Calculated properties

CrCo5Al4 (P4/mmm)
functional: r2SCAN
Cr 3d contribution to N(EF) in states per eV per Cr atom: 1.14
Co 3d contribution to N(EF) in states per eV per Co atom: 0.36
Al 3p contribution to N(EF) in states per eV per Al atom: 0.12

Nb2V3Ru (R-3m)
functional: r2SCAN
Nb 4d contribution to N(EF) in states per eV per Nb atom: 0.59
V 3d contribution to N(EF) in states per eV per V atom: 0.82
Ru 4d contribution to N(EF) in states per eV per Ru atom: 0.41

Ca2Ni3Ir (R-3m)
functional: r2SCAN
Ca 3d contribution to N(EF) in states per eV per Ca atom: 0.098
Ni 3d contribution to N(EF) in states per eV per Ni atom: 0.70
Ir 5d contribution to N(EF) in states per eV per Ir atom: 0.56

Y2NiCuC (P4/mmm)
functional: r2SCAN
Y 4d contribution to N(EF) in states per eV per Y atom: 0.67
Ni 3d contribution to N(EF) in states per eV per Ni atom: 0.68
Cu 3d contribution to N(EF) in states per eV per Cu atom: 0.061
C 2p contribution to N(EF) in states per eV per C atom: 0.33